Formula	Space group	Theory	Result
ordered GaP0.25As0.5Sb0.25	Pm, no. 6	GFN1-xTB (tight binding)	unit cell volume (8 atoms) 198.4 Å³
La11V4O26	P-1	r2SCAN+U	unit cell volume 657.2 Å³; number of atoms in the cell 41
Lu2NBi	P4/nmm, no. 129	r²SCAN	unit cell volume 175.3 Å³; number of formula units Z 2; volume per atom 21.91 Å³
AlB2-type CrB2	-	PBEsol	cell volume 22.12 Å³; number of atoms in the cell 3
Cd2SiO4	I-42m	MACE-MPA-0+D3(BJ) (machine-learned potential)	unit cell volume (Z = 2) 218.7 Å³; volume per atom 15.62 Å³
full-Heusler SnTiNi2	-	r2SCANh	unit-cell volume 221.1 Å³; number of formula units Z 4
Sc2GeN	P6_3/mmc, no. 194	r2SCAN+rVV10	conventional cell volume 121.8 Å³; number of atoms in the cell 8
TiCu3La6Sr2O16	Cmmm, no. 65	r2SCAN+U	volume of the unit cell 761.6 Å³; number of atoms in the cell 56